| formula | symmetry | functional | remark | cell volume (16 atoms) [Å³] |
|---|---|---|---|---|
| LaTe<sub>3</sub> | Cmcm, #63 | B3LYP | it relaxed far from the starting structure | 697.6 |